BiSbS3 (P21/m), sheet, 1 layer
functional: r²SCAN+D3(BJ)-ATM
cleavage energy: 0.22 J/m²

AlSb (F-43m)
functional: DFT-PBEsol
longitudinal speed of sound in a polycrystal: 4.684 km/s
transverse speed of sound in a polycrystal: 2.628 km/s
elastic Debye temperature: 283.0 K
measured: longitudinal speed of sound = 4.91 km/s, transverse speed of sound = 2.84 km/s, Debye temperature = 292 K